DFT results

| Compound | Space group | Method | Unit cell volume [Å³] | Number of atoms in the cell |
|---|---|---|---|---|
| Sc₂V₁₁Ni₃ | No. 123 | r2SCAN meta-GGA | 221.3 | 16 |